Calculated properties

| crystal | symmetry | functional | remark | result |
|---|---|---|---|---|
| Co<sub>5</sub>La<sub>2</sub>Si<sub>4</sub> | Fmmm | r2SCAN | - | conventional cell volume 689.0 Å³; number of atoms in the cell 44 |
| Ti2Fe2Ir2ZnAl | P-4m2 | r2SCAN | - | conventional cell volume 107.3 Å³; number of atoms in the cell 8 |
| PbAl<sub>2</sub>MnO<sub>6</sub> | R3 | MACE-MPA-0 (machine-learned potential) | not the ground state | conventional cell volume (hexagonal axes, Z = 3) 321.5 Å³ |
| A15 AuTa<sub>3</sub> | - | OFR2 | - | conventional cell volume 139.4 Å³; number of formula units Z 2 |
| NiPt<sub>5</sub>Ge<sub>3</sub>Si | Amm2 | r2SCAN | - | conventional cell volume (20 atoms) 308.5 Å³ |
| Co<sub>2</sub>HfB<sub>2</sub> | I4/mmm | r2SCAN | - | conventional cell volume (Z = 2) 100.0 Å³ |
| RuNiCu2Al4 | Pmmm | r2SCAN | - | conventional cell volume (8 atoms) 101.6 Å³ |
| AcK<sub>3</sub>Sb<sub>2</sub>Se<sub>6</sub> | C2/m | r2SCAN+rVV10 | - | conventional cell volume (Z = 2) 734.2 Å³ |